Computed values

1. Ca₂PdCu intermetallic in P2₁/m: r2SCAN E_f -0.43 eV/atom
2. Mg₂Sn₂P₃Sb in C2: SG4 E_f -0.18 eV/atom